First-principles data

Al2InSe2S2 (space group Cm, no. 8) by GGA-PBEsol → cell volume 281.5 Å³, number of atoms in the cell 14, volume per atom 20.11 Å³
ScGa2Zr3N6 (space group C2/m, no. 12) by MACE-MPA-0 (machine-learned potential) → cell volume (Z = 2) 276.4 Å³
AgCl (space group P63mc, no. 186) by GGA-PBE → cell volume (4 atoms) 114.2 Å³
Pd2Ag (space group I4/mmm, no. 139) by r²SCAN → cell volume 94.08 Å³, number of formula units Z 2